Simulation summary

r2SCAN run on hexagonal MnLa4OSe6 [P6_3mc] finished: mass-specific heat capacity at room temperature = 0.266 kJ/(kg K)
r2SCAN run on monoclinic Ag2H3F6 [C2/c] finished: first-neighbor distance r(H–F) = 1.03 Å, first-neighbor distance r(Ag–F) = 2.20 Å
r2SCAN+U+rVV10 run on rhombohedral PaMnBr6 [R-3] finished: absolute local spin moment on Mn including SOC = 4.55 Bohr magnetons, absolute local spin moment on Pa including SOC = 0.94 Bohr magnetons, spin contribution to the total magnetic moment with SOC = 5.93 μB per formula unit
r2SCAN run on hexagonal Al5SrBa4Ge [P-6m2] finished: mean Ba Bader volume = 30.0 Å3, mean Sr Bader volume = 23.8 Å3, mean Al Bader volume = 27.5 Å3, mean Ge Bader volume = 55.4 Å3
r2SCAN+rVV10 run on orthorhombic GaBiSr2Se5 [Cmc2_1], at 300 K finished: Λ_median of heat-carrying phonons = 16 nm, median heat-carrier speed = 1.6 km s⁻¹, median relaxation time of heat-carrying phonons = 9.4 ps
GFN1-xTB (tight binding) run on trigonal Si3GeSn2 [P3m1], -2.25% biaxial strain in the (0001) plane finished: energy relative to the unstrained structure = 9.839 meV per atom, average in-plane stress (tensile positive) = -2.564 GPa
r2SCAN with HSE06 band edges run on defect chalcopyrite ZnGa2Se4 [I-4], Li on Zn's site, in the growth that favours it most (remark: further charges may be stable) finished: energy of defect formation with the Fermi level at the gap centre = 0.05 eV
r2SCAN run on L12 TaCo3 [Pm-3m] finished: calculated energy gap including spin-orbit interaction = 0.00 eV